Crystal; Space group; Case; Theory; Remark; Result
CsMnRuCl6; P312; -; r²SCAN+U+rVV10; -; magnetic moment 0.44 Bohr magnetons per atom
hexagonal Mn₆Ge₂P; P6̄2m; -; PBEsol+DMFT; -; "long-time d-shell moment in the paramagnet (maximum over sites) 3.045 μB; maximum instantaneous local moment of a d shell 3.308 μB"
monoclinic Ho(CH₃ON)₂(HCO₂)₃; C2; -; r2SCAN; -; static dielectric constant κ 6.2
trigonal BaHfRuO₆; P312; -; r2SCAN; -; "E_hull 115 meV/atom; cohesive energy 5.89 eV/atom; ρ 6.04 g/cm^3; ΔEf with SOC -2.368 eV/atom"
a-O₀.₆₆₆₇Te₀.₃₃₃₃; -; S_O defect, mean over sites; HSE06; "this method missed its lab check; a learned potential made the glass; only 1 of 6 sites gave a value"; "Et − EV, vertical transition +2 → +1 3.18 eV; EC − Et, vertical transition +2 → +1 0.73 eV"
orthorhombic calcium indium sulfide; Cccm; -; r2SCAN; -; "Ca RMS displacement per axis at 298 K 0.134 Å; In RMS displacement per axis at 298 K 0.116 Å; S RMS displacement per axis at 298 K 0.114 Å"
orthorhombic Ta₂MoO₈; Cmm2; +4.5% shear strain between [010] and [001]; PBEsol; doubtful: the cells may differ in a second way, such as a distortion that only some of them made, so their differences needn't come from the stated change; "harmonic mean of the directional hole effective masses 2.520 m₀; elastic strain energy 4.607 meV/atom"
trigonal BaMg₂MnH₈; P3̄m1; -; r2SCAN; -; "EFG Vzz (Ba) -1.56 ×10²¹ V/m²; (Vxx − Vyy)/Vzz at the Ba site 0.00; magnitude of e²qQ/h at the Ba site 8.91 MHz; highest zero-field quadrupole resonance frequency of the Ba nuclei 4.46 MHz; EFG Vzz (Mg) -0.60 ×10²¹ V/m²; (Vxx − Vyy)/Vzz at the Mg site 0.00"